{"compound": "orthorhombic Li4GeO4", "space_group": "Cmcm", "system": "Li vacancy (V_Li), site 8g at 0.15 0.27 0.25", "method": "r2SCAN with HSE06 band edges", "remark": "further charges may be stable", "zero phonon line (electron capture at charge 0) [eV]": 4.67, "relaxation energy (electron capture at charge 0) [eV]": 1.16, "mean phonon energy (electron capture at charge 0) [meV]": 69, "lower bound on the Huang Rhys factor (electron capture at charge 0)": 16.8, "classical barrier to nonradiative capture (electron capture at charge 0) [eV]": 2.67, "emission peak if radiative (electron capture at charge 0) [eV]": 3.51}
{"compound": "rhombohedral Pb2ZrTiO6", "space_group": "R3m", "system": "vanadium dopant on a Zr site", "method": "HSE", "zero phonon line (electron capture at charge +1) [eV]": 2.15, "relaxation energy (electron capture at charge +1) [eV]": 1.12, "mean phonon energy (electron capture at charge +1) [meV]": 84, "classical barrier to nonradiative capture (electron capture at charge +1) [eV]": 0.24, "emission peak if radiative (electron capture at charge +1) [eV]": 1.03, "emission width at 300 K (electron capture at charge +1) [eV]": 0.75}